Computed values

At the r²SCAN level, Zr2PtPd [Pmn2_1, No. 31] shows a unit cell volume of 152.4 Å³ and a number of atoms in the cell of 8.
At the PBEsol level, Mg4Mn4Sn3Ge [I4mm] shows a unit cell volume (24 atoms) of 432.4 Å³ and a volume per atom of 18.02 Å³.
At the PET-MAD-S 1.6 (machine-learned potential) level, RhPb2 [Fddd] shows a unit cell volume of 1082 Å³ and a number of formula units Z of 16.
At the SevenNet-l3i5 (machine-learned potential) level, CaBi2TiO6 [R3, No. 146] shows a unit cell volume (hexagonal axes) of 436.5 Å³ and a number of atoms in the cell of 30.
At the r²SCAN level, In3Ga12Al [P4/mmm, No. 123] shows a unit cell volume of 315.2 Å³, a number of atoms in the cell of 16 and a volume per atom of 19.70 Å³.
At the r2SCAN+rVV10 level, AgNbO3 (silver niobate) [R-3, No. 148] shows a unit cell volume (hexagonal axes) of 398.4 Å³ and a number of formula units Z of 6.
At the PBEsol level, CoIr3In8 [P422, No. 89] shows a unit cell volume of 231.6 Å³, a number of formula units Z of 1 and a volume per atom of 19.30 Å³.
According to r2SCAN+rVV10, CsSb2Se4 [P-1, No. 2] has a unit cell volume (Z = 2) of 434.8 Å³.
According to r²SCAN, BeO (beryllium oxide) [I4_1md, No. 109] has a unit cell volume of 69.20 Å³ and a number of formula units Z of 4.
At the LAK level, K4CdAs2 [R-3m, No. 166] shows a unit cell volume (hexagonal axes, Z = 3) of 818.4 Å³.
According to PBEsol, BaCu2Se2 [I4/mmm, No. 139] has a unit cell volume (Z = 2) of 207.5 Å³.
According to rSCAN, body-centered cubic niobium has a unit cell volume (2 atoms) of 35.75 Å³ and a volume per atom of 17.88 Å³.